Calculated properties

PBE+U predicts that Cu3V2MnO6 (C2/m) has a unit cell volume (24 atoms) of 288.0 Å³. DFT (PBE) gives orthorhombic Hf<sub>2</sub>NiCu (Amm2) a unit cell volume (Z = 2) of 133.9 Å³. PET-OMat-S (machine-learned potential) predicts that NiAs-type MnBi (remark: doubtful: it relaxed to a cell whose proportions differ from the given one's by over 8%) has a unit cell volume of 92.63 Å³ and a number of formula units Z of 2. MACE-MPA-0 (machine-learned potential) gives HfTiGeSi3 (C2) a unit cell volume (12 atoms) of 187.4 Å³.